formula, symmetry, case, method, remark, result
AgScSe2(10-12) (P-3m1) on top of Li3Sb(111) (Fm-3m), -, -, r2SCAN+rVV10, -, interface separation energy 0.90 J m⁻²; shortest distance across the interface 2.45 Å; interface dipole (ID) 1.61 eV
ScAlCO, "P63mc, #186", C on the O site, r2SCAN with HSE06 band edges, further charges may be stable, no. of unpaired electrons for defect charge 0 2; no. of unpaired electrons for defect charge -1 1; no. of unpaired electrons for defect charge -2 0.00
La2NI3, "C2/m, #12", 600 K, r2SCAN+rVV10, -, cubic-to-harmonic force ratio in percent at classical thermal displacements 23; % of heat-carrying phonon scattering from 4ph processes 11; Wigner coherence term as a percentage of total κL 19
gamma-ZrNiH3, -, -, r²SCAN, -, modulus of rigidity 74 GPa; elastic modulus 192 GPa
YSc2S2, "R-3m, #166", -, r²SCAN, -, avg. Bader charge (Y) 1.71 e; avg. Bader charge (Sc) 0.83 e; avg. Bader charge (S) -1.69 e
CsCo4Cl8, "P3, #143", -, r2SCAN+U+rVV10, -, conduction-band effective mass parallel to the ab plane 4.6 m0; me*[001] 0.75 m0
"LaZn(111) (Pm-3m) on top of W(111) (Im-3m), lattice match 3", -, -, r2SCAN+rVV10, -, interface separation energy 3.48 J m⁻²; shortest distance across the interface 2.57 Å; Φ(LaZn) − Φ(W) -0.961 eV
Mn4FeGe, "Cmmm, #65", -, r²SCAN, -, C44 106 GPa; C55 20.4 GPa; C66 111 GPa
Nb2Mn, I4/mmm, -, HSEsol+SOC, -, D(E) averaged from about 0.2 eV below to about 0.2 eV above EF 0.360 states/eV per atom; average electron speed at the Fermi level 6.921 10⁵ m/s
YTi5, "P-62m, #189", -, r²SCAN, -, mean imaginary part of the interband dielectric function from 800 to 2500 nm 44
WPtCd, P4/nmm, -3% biaxial strain in the (001) plane, SG4, -, D(E) averaged from about 0.2 eV below to about 0.2 eV above EF 0.396 states/eV per atom; strain energy 40.31 meV atom⁻¹; mean in-plane stress σ∥ (positive = tensile) -13.37 GPa
Nb2IrPd, "P4/mmm, #123", -, r²SCAN, -, atomic volume 16.0 Å3/atom
Ca2Ni3P4, "P-4m2, #115", -, r²SCAN, -, N(EF) 0.45 per eV per atom
Ba4SnSb, I41/amd, -, r²SCAN, -, antimony electric field gradient (Vzz) -0.36 ×10²¹ V/m²; asymmetry parameter η of the Sb EFG tensor 0.00; magnitude of CQ(Sb) 4.79 MHz; highest nuclear quadrupole resonance frequency of antimony 1.44 MHz
Sc5Co2In4, "Pbam, #55", -, r²SCAN, -, Sc 3d partial density of states at the Fermi level per eV per Sc atom 0.56; Co 3d partial density of states at the Fermi level per eV per Co atom 0.38; In 5s partial density of states at the Fermi level per eV per In atom 0.021; In 5p partial density of states at the Fermi level per eV per In atom 0.28
Ga2SnTe, "I-42d, #122", substitutional Zn impurity at the Ga site, "r2SCAN, against HSE06's band edges", -, deepest defect level measured from the nearest band edge 0.04 eV; dopant acceptor level above the VBM 0.04 eV
C5H5NCl2, P21/m, -, r2SCAN+rVV10, -, E_form -0.19 eV/atom
TaMoAu, "P21/m, #11", -, r²SCAN, -, free-carrier plasma energy without interband screening 3.09 eV; unscreened plasma energy (minimum over polarisation directions) 2.63 eV; position of the lowest plasmon resonance 14.02 eV; solar absorptance αs (opaque) 44 %; luminous transmittance of a 10 nm thick film 17 %; hyperbolic bandwidth 0.00 eV
K2CeTbTe4, "P2/m, #10", -, r2SCAN+rVV10, 4f levels left out, energy above the hull (EAH) 3 meV atom⁻¹; theoretical density 5.07 g/cc; net moment μ_net not counting the terbium 4f electrons 0.00 μB per formula unit; SOC-corrected formation energy -1.647 eV/atom
IrTeSe2, "P1, #1", -, HSE, -, calculated band-gap energy 0.37 eV
Sc2Te, P4/nmm, -, HSE03, doubtful: it relaxed to a cell whose proportions differ from the given one's by over 8%, D(E) averaged from about 0.2 eV below to about 0.2 eV above EF 0.606 states/eV per atom; GH 25.03 GPa; E_VRH 58.03 GPa; elastic stiffness c11 105.8 GPa; elastic stiffness c12 43.55 GPa; elastic stiffness c13 15.93 GPa
GaAlB2N4, "Cm, #8", -, r²SCAN, -, lowest optical-branch frequency at the BZ center (negative for an imaginary mode) 207.0 cm⁻¹
MgGa2HfO6, "R3, #146", -, SevenNet-0 (machine-learned potential), -, atomic volume 10.9 Å3/atom
DyCuSi, P63/mmc, -, r²SCAN, -, hyperbolic bandwidth 0.18 eV; mean imaginary part of the interband dielectric function from 800 to 2500 nm 31